First-principles data

Pb15SnO16 in Cm; HSE06+D3; cell volume V 1176 Å³; number of atoms in the cell 64